Computed values

K₂O₆Pu in C2/m / r²SCAN / saturation magnetization 0.14 T
Sc3HfFe8 in R3m / r²SCAN / saturation magnetization 0.92 T / spin polarization at E_F 18 %
Hf3Mn2Ni in P4/mmm / r²SCAN / saturation magnetization 0.013 T / spin polarization at E_F -26 %
TlCr₂PaO₈ (thallium chromium protactinium oxide) in C2/m / r²SCAN / saturation magnetization 0.11 T